First-principles data

| Compound | Space group | System | Functional | Remark | Result |
|---|---|---|---|---|---|
| yttrium magnesium rhodium oxide (Y2MgRhO6) | P2_1/c | - | r2SCAN | - | principal EFG component Vzz at the Y site -7.29 ×10²¹ V/m²; yttrium electric field gradient (EFG) asymmetry parameter 0.46; principal EFG component Vzz at the Mg site 0.59 ×10²¹ V/m²; magnesium electric field gradient (EFG) asymmetry parameter 0.56; Mg quadrupolar coupling constant CQ (absolute value) 2.82 MHz; highest ν_NQR(Mg) 0.801 MHz |
| Bi6TiV2O16 | C2 | - | r2SCAN | - | single-crystal elastic constant C46 4.5 GPa |
| WB(001)/AgBr(100) Schottky contact | - | - | r²SCAN+rVV10 with HSE06 band edges | this method failed a lab check: a barrier's change between two metals on one substrate | n-type Schottky barrier height 0.87 eV; p-type Schottky barrier height 1.07 eV |
| Ta2Mn3Ni intermetallic | R-3m | - | r2SCAN | - | magnetization M 0.00 μ_B/atom |
| C14H12O2S2 | P-1 | - | r²SCAN+rVV10 shifted to the HSE06 gap | - | optical absorption edge at 1 μm⁻¹ (direct transitions only) 4.32 eV; theoretical energy difference ΔE (absorption onset minus band gap) 0.08 eV; optical absorption edge at 10 μm⁻¹ (direct transitions only) 4.43 eV; direct contribution to the absorption coefficient at 589 nm 0.00 per μm; maximum theoretical PV efficiency for a 0.5-micrometer-thick absorber (direct absorption only) 0.0 % |
| Sc3Mo intermetallic | Immm | - | HSE06 | - | lowest optical-branch frequency at the BZ center (negative for an imaginary mode) 41.46 cm-1 |
| La2Fe3 intermetallic | P-3m1 | (10-10)-oriented surface, 3.5 Å thick | PBEsol+DMFT | - | largest long-lived d-shell local moment in the paramagnetic state 2.135 μ_B; largest instantaneous d-shell moment m_inst 2.519 μ_B |
| TiAlB4 | Immm | - | r2SCAN | - | single-crystal elastic constant C11 615 GPa; single-crystal elastic constant C12 105 GPa; single-crystal elastic constant C13 50.4 GPa; single-crystal elastic constant C22 601 GPa; single-crystal elastic constant C23 85.9 GPa; single-crystal elastic constant C33 382 GPa |
| PdAg intermetallic | P-6m2 | - | PBEsol | without LO-TO splitting | highest-frequency Γ mode without LO–TO splitting 206 cm-1 |
| Sr2NiAg | P63/mmc | - | PBEsol | - | lowest optical-branch frequency at the BZ center (negative for an imaginary mode) 16.27 cm-1 |
| Ni6Ga5 intermetallic | C2/m | - | r2SCAN | - | Fermi-level density of states 0.45 per eV per atom |
| Zr2TaFe8Al intermetallic | R3m | - | r2SCAN | - | N(EF) with SOC 0.52 per eV per atom; E_coh (SOC) 5.10 eV per atom |